r²SCAN gives Fe₂ErSi₂ (I4/mmm) an Im ε_inter at ħω = 3 eV of 11 and an Im ε_inter at ħω = 5 eV of 8.1. r²SCAN predicts that RhCa₂O₅ (Pna2₁) has a cell volume per atom of 12 Å3/atom. HSE06 predicts that SrLu2Se4 (Pnma) has a calculated band gap of 2.2 eV. r2SCAN+rVV10 predicts that Ag₈SrTe₆ (R-3) has a ħω_p of 2.35 eV, a root-mean-square Fermi velocity of 3.06 ×10⁵ m/s, a ρ0 × λ of 29.1 ×10⁻¹⁶ Ω m², a lowest Drude plasma frequency of 1.79 eV, an ωp,max of 2.58 eV and a figure of merit ρλ along the optimal transport axis of 24.6 ×10⁻¹⁶ Ω m². r²SCAN gives CrO₅Se (P-1) an elastic tensor component C45 of 20.4 GPa, an elastic tensor component C46 of 17.1 GPa and an elastic tensor component C56 of 14.2 GPa. r2SCAN+rVV10 predicts that the Cmcm Fe₃Al₂Si₄(001)/P-3m1 La₂O₃(0001) interface has a shortest interatomic distance across the interface of 1.65 Å and an interface dipole barrier of 1.55 eV. PBEsol predicts that the (100) facet of Ga₄GeSb₂Te (I-42m) (12.1 Å thin film) has a surface energy γ of 0.8 J m⁻². HSE06 predicts that BeHg3S2Se2 (Fmm2) (-1% biaxial strain in the (001) plane) has a length of lattice vector a of 8.062 Å, a b of 8.155 Å, a c of 11.59 Å, a density of 7.263 g cm⁻³, a mean nearest-neighbor separation of 2.319 Å and a d_min(Be–first shell) of 2.102 Å. AM05 gives Mn₂B (I4/mcm) a density of states N(E) averaged over approximately EF ± 0.2 eV of 0.807 states/eV per atom. the RPA on formation and cohesion (on r2SCAN's orbitals) gives Mo₇Ta (Immm) an energy of formation from the elements within the RPA of -0.07 eV/atom and an E_coh (RPA) of 6.62 eV/atom. HSE06 + spin-orbit coupling gives holes in the valence band of Hf₃Sr₄O₁₀ (I4/mmm) a peak thermoelectric power factor per relaxation time at 300 K of 13 ×10¹⁰ W/(m K² s), a peak thermoelectric power factor per relaxation time at 600 K of 29 ×10¹⁰ W/(m K² s) and a peak thermoelectric power factor per relaxation time at 900 K of 39 ×10¹⁰ W/(m K² s). HSE06 gives MgHgZnSe3 (P3m1) a softest optical mode frequency at q = 0 (negative if unstable) of 31.58 1/cm. r²SCAN gives ZnAu₅Mg₆ (Immm) an Au 5d partial density of states at the Fermi level per eV per Au atom of 0.043 and a Zn 3d partial density of states at the Fermi level per eV per Zn atom of 0.004. r²SCAN predicts that AsSeF (P6₃mc) has a heat of formation of -0.9 eV/atom. PBEsol gives RuFe₂V₅ (Cmmm) a cell volume per atom of 12 Å3/atom. r²SCAN predicts that AgLa₅S₈ (F-43m) has a heat of formation of -2.2 eV/atom. r²SCAN gives CuEuTeF (P4/nmm) a conduction-band effective mass parallel to the ab plane of 0.32 m_e and a me*[001] of 1.4 m_e. r²SCAN gives AgCoLi₂H₆ (P-3m1) a CBM effective mass of 0.58 m_e. r²SCAN predicts that Sc3Au4Zn2Ga2 (P-3m1) has a real permittivity ε′ at 633 nm of -3.1 and an optical dielectric constant (imaginary part, 633 nm) of 17. r2SCAN+rVV10 with HSE06 band edges predicts that Si on N's site in C4H6AgN3 (I-42d) (site 16e at 0.12 0.72 0.23, in equilibrium with the phases into which the crystal would decompose) has a formation energy in the +1 charge state with the Fermi level at the valence band maximum of 4.09 eV, a formation energy in the 0 charge state with the Fermi level at the valence band maximum of 4.44 eV and a formation energy in the -1 charge state with the Fermi level at the valence band maximum of 6.44 eV. r²SCAN predicts that AlWNb₂C₂ (P6₃mc) has a density of 8.940 g cm⁻³, a mean nearest-neighbor separation of 2.269 Å, a length of lattice vector a of 3.080 Å, a c of 19.02 Å and a ⟨dNN⟩ (W site, 3-fold coordination) of 2.119 Å. HSE06 gives Nb₃ZrO₆ (R-3) a calculated band gap of 1.9 eV. PBEsol gives GaSnAgF₆ (P312) (at 15 GPa) a softest optical mode frequency at q = 0 (negative if unstable) of -128.3 1/cm, a mean high-frequency relative permittivity of 3.658 and a long-wavelength index of refraction (isotropic average) of 1.913. r²SCAN gives MgCa₂N₂ (P2₁/c) a mean longitudinal optical phonon energy of 65 meV.